Task: estimate the r2SCAN shifted to the HSE06 gap result for AmBrF (P4/nmm).
Answer: calculated absorption edge offset above Eg 0.25 eV, photon energy at which the direct absorption coefficient reaches 10 μm⁻¹ 3.59 eV, linear absorption coefficient (direct transitions, 589 nm) 0.00 per μm and limiting efficiency of a 0.5-micrometre-thick solar cell based on the direct absorption spectrum 8.0 %

Q: What does r2SCAN+U shifted to the HSE06 gap give for MgV4O10 (P-1)?
A: The calculated absorption edge offset above Eg is 0.22 eV, the photon energy at which the direct absorption coefficient reaches 10 μm⁻¹ is 3.25 eV, the linear absorption coefficient (direct transitions, 589 nm) is 0.00 per μm and the limiting efficiency of a 0.5-micrometre-thick solar cell based on the direct absorption spectrum is 6.5 %.

Task: estimate the r2SCAN shifted to the HSE06 gap+SOC result for SrYb(CN2)Br2 (Cm).
Answer: calculated absorption edge offset above Eg 0.27 eV, photon energy at which the direct absorption coefficient reaches 10 μm⁻¹ 2.93 eV, linear absorption coefficient (direct transitions, 589 nm) 0.00 per μm and limiting efficiency of a 0.5-micrometre-thick solar cell based on the direct absorption spectrum 8.9 %

Q: What does r2SCAN+U shifted to the HSE06 gap give for AlCrMoO6 (P42nm)?
A: The calculated absorption edge offset above Eg is 0.06 eV, the photon energy at which the direct absorption coefficient reaches 10 μm⁻¹ is 3.02 eV, the linear absorption coefficient (direct transitions, 589 nm) is 0.00 per μm and the limiting efficiency of a 0.5-micrometre-thick solar cell based on the direct absorption spectrum is 15.4 %.

Q: What does r2SCAN+rVV10 shifted to the HSE06 gap give for CrUSe4 (P2/m)?
A: The calculated absorption edge offset above Eg is 0.41 eV, the photon energy at which the direct absorption coefficient reaches 10 μm⁻¹ is 2.09 eV, the linear absorption coefficient (direct transitions, 589 nm) is 11 per μm and the limiting efficiency of a 0.5-micrometre-thick solar cell based on the direct absorption spectrum is 21.6 %.

Q: What does r2SCAN+U+rVV10 shifted to the HSE06 gap give for MnNpI6 (P-31m)?
A: The calculated absorption edge offset above Eg is 0.14 eV, the photon energy at which the direct absorption coefficient reaches 10 μm⁻¹ is 3.63 eV, the linear absorption coefficient (direct transitions, 589 nm) is 1.1 per μm and the limiting efficiency of a 0.5-micrometre-thick solar cell based on the direct absorption spectrum is 19.8 %.

Task: estimate the r2SCAN shifted to the HSE06 gap result for Ca3ThZr2N6 (C2/m).
Answer: calculated absorption edge offset above Eg 0.14 eV, photon energy at which the direct absorption coefficient reaches 10 μm⁻¹ 2.30 eV, linear absorption coefficient (direct transitions, 589 nm) 5.5 per μm and limiting efficiency of a 0.5-micrometre-thick solar cell based on the direct absorption spectrum 21.8 %

Q: What does r2SCAN+U shifted to the HSE06 gap give for Y3MnO7 (C2221)?
A: The calculated absorption edge offset above Eg is 0.16 eV, the photon energy at which the direct absorption coefficient reaches 10 μm⁻¹ is 2.08 eV, the linear absorption coefficient (direct transitions, 589 nm) is 11 per μm and the limiting efficiency of a 0.5-micrometre-thick solar cell based on the direct absorption spectrum is 25.4 %.